Formula; Space group; System; Functional; Remark; Result
In0.938Mo0.062P; F-43m; random alloy; r2SCAN+rVV10; -; average sphere-integrated spin moment magnitude per Mo atom 1.08 μ_B
FeRh₀.₅Si₀.₅; Pm3̄m; disordered solid solution; r2SCAN; The cell didn't keep the structure that is given, since its atoms moved up to 1.6 Å from their sites and it was strained by 10%, so its values are those of a distorted form; "average sphere-integrated spin moment magnitude per Fe atom 2.71 μ_B; average sphere-integrated spin moment magnitude per Rh atom 0.49 μ_B; average sphere-integrated spin moment magnitude per Si atom 0.09 μ_B"